Formula	Symmetry	Method	Lowest zone-center optical phonon frequency [cm-1]	ω_max(Γ) with LO–TO splitting [cm-1]
BiCl2F	Pnma	r2SCAN+rVV10	35	471